Simulation summary

With DFT-PBEsol, we obtain for Zn4SO3 [P-43m, cubic] an isotropic aggregate VS of 2.672 km s⁻¹ and an elastic Debye temperature θD of 376.8 K.

Calculations on CaAlSiH [P3m1, trigonal] (-1% biaxial strain in the (0001) plane) with DFT-PBEsol yield an isotropic aggregate VS of 4.191 km s⁻¹ and an elastic Debye temperature θD of 541.5 K.

Calculations on ordered LiBr0.25Cl0.75 [Pm-3m, cubic] with DFT-PBEsol yield an isotropic aggregate VS of 2.937 km s⁻¹ and an elastic Debye temperature θD of 375.3 K.

Calculations on Na2PtH4 [I4/mmm, tetragonal] (+2% biaxial strain in the (001) plane) with DFT-PBEsol yield an isotropic aggregate VS of 1.688 km s⁻¹ and an elastic Debye temperature θD of 236.6 K.

Calculations on Cs2RbCl3 [P-3m1] with DFT-PBEsol yield an isotropic aggregate VS of 1.646 km s⁻¹ and an elastic Debye temperature θD of 170.9 K.

With PET-OMAD-S (machine-learned potential), we obtain for Cu3Ir [Pm-3m] an isotropic aggregate VS of 2.216 km s⁻¹ and an elastic Debye temperature θD of 323.5 K.

With PET-OMAD-S (machine-learned potential), we obtain for LaLuV2O8 [I-4m2, tetragonal] an isotropic aggregate VS of 2.813 km s⁻¹ and an elastic Debye temperature θD of 386.9 K.

Calculations on ordered Li2Se0.25S0.75 [Pm-3m, cubic] with PET-OMat-S (machine-learned potential) yield an isotropic aggregate VS of 3.871 km s⁻¹ and an elastic Debye temperature θD of 503.8 K.

Calculations on rutile germania (+0.5% biaxial strain in the (001) plane) with DFT-PBEsol yield an isotropic aggregate VS of 4.633 km s⁻¹ and an elastic Debye temperature θD of 724.2 K. Experiment gives unstrained GeO2 (rutile, P42/mnm) a transverse speed of sound of 4.9 km/s (298 K). Experiment gives unstrained GeO2 (tetragonal, P42/mnm) a Debye temperature of 870 K.

With PET-OMAD-S (machine-learned potential), we obtain for ordered BaTe0.5S0.5 [P4/mmm, tetragonal] an isotropic aggregate VS of 2.021 km s⁻¹ and an elastic Debye temperature θD of 200.5 K.

Calculations on Ta3WC2 [P-3m1] (P-3m1 order with 25% unlike pairs) with PET-MAD-S 1.6 (machine-learned potential) yield an isotropic aggregate VS of 2.877 km s⁻¹ and an elastic Debye temperature θD of 402.1 K.

Calculations on CdHgS2 [Cm] with DFT-PBEsol yield an isotropic aggregate VS of 1.627 km s⁻¹ and an elastic Debye temperature θD of 186.5 K.